Calculated properties

Q: What does r²SCAN give for PdAs$_{2}$O$_{6}$ (space group P$\bar{3}$1m, No. 162) (-1% (10$\bar{1}$0) biaxial strain)?
A: The density of states within about 0.2 eV of the Fermi energy is 0.437 states/eV per atom, the strain energy per atom is 1.880 meV/atom and the direction-averaged in-plane stress σ$_{ip}$ (positive for tension) is -2.543 GPa.

Q: What does r2SCAN+SOC give for the Lu-Zr compound LuZr$_{4}$ (space group I4/m, No. 87) (at the lattice parameters of ScZr$_{4}$)?
A: The density of states within about 0.2 eV of the Fermi energy is 1.406 states/eV per atom.

Q: What does LDA (VWN) give for LiNi7 (space group Fm-3m) (on the lattice of PtNi7)?
A: The density of states within about 0.2 eV of the Fermi energy is 1.295 states/eV per atom, the spin polarisation of the electronic states near the Fermi level is -66.65 % and the maximum spin magnetic moment on a single atom is 0.581 Bohr magnetons.

Q: What does rev-vdW-DF2 give for the La-Pd-Al compound LaPd$_{5}$Al$_{4}$ (space group P4/mmm, No. 123)?
A: The density of states within about 0.2 eV of the Fermi energy is 0.350 states/eV per atom.